Calculated properties

PrAgOSe [P4/nmm]; HSE06 hybrid DFT (remark: 4f levels left out); calculated direct gap E_g^dir 2.08 eV
K₂MgCl₃F [Immm]; HSE06 hybrid DFT; calculated direct gap E_g^dir 6.65 eV; calculated band gap including spin-orbit coupling 6.65 eV
Cs₂TlTiCl₆ [P1̄]; HSE06 hybrid DFT; calculated direct gap E_g^dir 2.73 eV; calculated band gap including spin-orbit coupling 2.65 eV
o-MgB₁₂C₂; GW (G0W0@r2SCAN); calculated direct gap E_g^dir 3.32 eV; quasiparticle residue at the top of the valence band 0.81; Z factor at the conduction band edge 0.82
Bi₃SbTe₆ [R3̄m]; HSE06 hybrid DFT; calculated direct gap E_g^dir 0.71 eV; calculated band gap including spin-orbit coupling 0.10 eV; calculated minimum vertical band gap in the presence of SOC 0.17 eV
CsWAsO₆ [Ima2]; HSE06 hybrid DFT; calculated direct gap E_g^dir 4.05 eV; calculated band gap including spin-orbit coupling 3.80 eV; calculated minimum vertical band gap in the presence of SOC 4.00 eV
AgGa4Se7 [Pmn21]; HSE06 hybrid DFT; calculated direct gap E_g^dir 0.82 eV
SrRhAsO₆ [P312]; HSE06 hybrid DFT; calculated direct gap E_g^dir 1.48 eV
TlSrYCl6 [P-31c]; HSE06 hybrid DFT; calculated direct gap E_g^dir 5.43 eV; calculated band gap including spin-orbit coupling 5.05 eV; calculated minimum vertical band gap in the presence of SOC 5.05 eV
FrNaPo [P4/nmm]; r2SCAN+rVV10; calculated direct gap E_g^dir 1.65 eV; calculated band gap including spin-orbit coupling 0.86 eV; calculated minimum vertical band gap in the presence of SOC 1.01 eV
SrAlAmO₄ [I4mm]; HSE06 hybrid DFT; calculated direct gap E_g^dir 3.23 eV
SrCuN [Pnma]; HSE06 hybrid DFT; calculated direct gap E_g^dir 1.15 eV; calculated band gap including spin-orbit coupling 1.14 eV